1. Ca₂CeZrAs₄ in P2/m, monoclinic: DFT-r2SCAN electrons per atom (filled shells, Ce 5d) 2.3, electrons per atom (filled shells, Ce 4f) 1.0, band centre from the valence band top (filled shells, Ce 4f) -0.79 eV, electrons per atom (filled shells, Zr 4d) 2.7, electrons per atom (filled shells, As 4s) 1.6, band centre from the valence band top (filled shells, As 4s) -9.93 eV
2. KAgPd₂F₈ in P2/m, monoclinic: DFT-r2SCAN electrons per atom (filled shells, K 3p) 6.0, band centre from the valence band top (filled shells, K 3p) -10.91 eV, electrons per atom (filled shells, Ag 4d) 9.8, band centre from the valence band top (filled shells, Ag 4d) -1.11 eV, electrons per atom (filled shells, Pd 4d) 8.0, band centre from the valence band top (filled shells, Pd 4d) -2.83 eV